First-principles data

formula, symmetry, method, "lattice contribution to the thermal conductivity along a at room temperature (Boltzmann transport, r2SCAN functional) [W/m-K]", r2SCAN lattice thermal conductivity κL in the b direction at room temperature from the phonon Boltzmann equation [W/m-K], phonon thermal conductivity along the c axis at room temperature from r2SCAN Boltzmann transport calculations [W/m-K], thermal-conductivity-weighted median phonon mean free path at room temperature from r2SCAN BTE calculations [nm], "average LTC at room temperature excluding isotope scattering, from r2SCAN Boltzmann transport calculations [W/m-K]", fractional four-phonon contribution to the inverse lifetime of heat-carrying phonons at room temperature from Boltzmann transport theory at the r2SCAN level [%]
NaAgZn₄Sc₂O₈, "P3̄m1, no. 164", r2SCAN, 16.20, 16.20, 5.00, 31.2, 13.15, 9.1